Calculated properties

We ran PBEsol+DMFT on a (100)-oriented surface of Ni6SnSe2 (#107) (5.5 Å film) and found that its electronic heat capacity coefficient γ is 25.947 mJ/(mol K²).

We ran r2SCAN+rVV10 on vacancy-ordered double perovskite Rb2PdBr6 and found that its isochoric heat capacity (50 K) is 125.1 J/(mol K), its isochoric heat capacity (100 K) is 181.8 J/(mol K), its isochoric heat capacity (200 K) is 210.6 J/(mol K), its isochoric heat capacity (298 K) is 217.8 J/(mol K), its isochoric heat capacity (600 K) is 223.2 J/(mol K) and its isochoric heat capacity (1000 K) is 224.1 J/(mol K).

We ran r2SCAN meta-GGA on La3Ni2 (#12) and found that its energy above hull is 5 meV/atom, its cohesive energy is 4.45 eV/atom, its states at Fermi level is 0.79 per eV per atom, its unenhanced Sommerfeld coefficient is 9.35 mJ/(mol K²) and its density is 6.81 g/cm³.

When Nb6InSb (#200) is calculated with r2SCAN meta-GGA, the energy above hull is 21 meV/atom, the cohesive energy is 5.65 eV/atom, the states at Fermi level is 1.23 per eV per atom, the unenhanced Sommerfeld coefficient is 23.12 mJ/(mol K²), the density is 8.87 g/cm³ and the formation energy with spin-orbit coupling is -0.204 eV/atom.

When Mg2Co5SnB2 (#127) is calculated with r2SCAN meta-GGA, the energy above hull is 80 meV/atom, the cohesive energy is 4.38 eV/atom, the states at Fermi level is 0.28 per eV per atom, the unenhanced Sommerfeld coefficient is 6.7 mJ/(mol K²), the density is 7.04 g/cm³ and the formation energy with spin-orbit coupling is -0.113 eV/atom.

We ran r2SCAN meta-GGA on cubic BaF2 (started as C2/m) and found that its lowest optical phonon at the zone centre (negative if imaginary) is 187.1 cm⁻¹, its mean linear thermal expansion coefficient at 300 K is 16.84 10⁻⁶/K, its mean Grüneisen parameter at 300 K is 1.607, its heat capacity at constant pressure at 300 K is 71.31 J/(mol K) and its entropy at 298.15 K is 94.77 J/(mol K). Experimentally, it has a Grüneisen parameter of 1.57 (CaF2 structure, thermodynamic), a heat capacity of 71.1 J/(mol K) (300.7 K) and a standard entropy of 96.4 J/(mol K) (298 K).

When MgTi3Ir4 (#166) is calculated with r2SCAN meta-GGA, the energy above hull is 56 meV/atom, the cohesive energy is 6.39 eV/atom, the states at Fermi level is 0.74 per eV per atom, the unenhanced Sommerfeld coefficient is 13.92 mJ/(mol K²), the density is 13.06 g/cm³ and the formation energy with spin-orbit coupling is -0.840 eV/atom.

When MgIn14Bi (#38) is calculated with r2SCAN meta-GGA, the cohesive energy is 2.35 eV/atom, the states at Fermi level is 0.41 per eV per atom, the unenhanced Sommerfeld coefficient is 15.4 mJ/(mol K²), the density is 7.22 g/cm³ and the formation energy with spin-orbit coupling is 0.001 eV/atom.